Simulation summary

C12H14O4S (space group P21) | r2SCAN+rVV10 | energy above the convex hull 202 meV/atom | atomization energy per atom 4.78 eV atom⁻¹ | ρ_calc 1.47 g/cm^3
iridium vanadium telluride IrV5Te12 (space group Cm, No. 8) | r2SCAN+rVV10 | V-projected spin moment magnitude from a calculation with spin-orbit coupling 1.55 Bohr magnetons | total ms (with SOC) 6.55 μB per formula unit
Rb2MgHF3 (space group Immm, No. 71) | r²SCAN | volume 16.3 Å³/atom
potassium silver plutonium chloride K2AgPuCl8 (space group P2/m, No. 10) | r2SCAN+rVV10 | electron effective mass mn* (density of states) 2.7 m_0 | effective density of states for electrons at room temperature 1.1e+20 per cm³ | ΔE to next CB (same spin) 0.44 eV | separation between the spin-up and spin-down conduction band minima 1.61 eV | effective hole mass 4.0 m_0 | mdh* 4.8 m_0
Y2Se3 (space group P21/m) | r2SCAN+rVV10 | energy above the convex hull 60 meV/atom | atomization energy per atom 5.49 eV atom⁻¹ | ρ_calc 4.77 g/cm^3; vs measured: Y2Se3 (Fddd): density = 5.13 g/cm³
Fe-Ir-Be compound Fe2IrBe (space group P42/mmc, No. 131) | r2SCAN with spin-orbit coupling, self-consistent | magnetic anisotropy energy density K calculated self-consistently with r²SCAN -9.94 MJ/m³ | MAE per magnetic atom (r2SCAN, self-consistent) -1.451 meV
Li3TiV3O8 (space group C2/m) | r2SCAN+U | enthalpy of formation -2.61 eV atom⁻¹
lithium cerium plutonium sulfide Li4CePu3S8 (space group R-3m, No. 166) | r²SCAN | mean Bader charge on lithium atoms 0.91 e | mean Bader charge on cerium atoms 1.85 e | mean Bader charge on plutonium atoms 1.80 e | mean Bader charge on sulfur atoms -1.36 e